RbAlO2 (Fd-3m) by HSE06 -> theoretical smallest valence-to-conduction band separation at the same k-point 5.09 eV, theoretical electronic band gap E_g with SOC included 5.09 eV
SbTeI (C2/m), on the r2SCAN+rVV10 structure by DD-r2SCANH with spin-orbit coupling -> theoretical smallest valence-to-conduction band separation at the same k-point 1.46 eV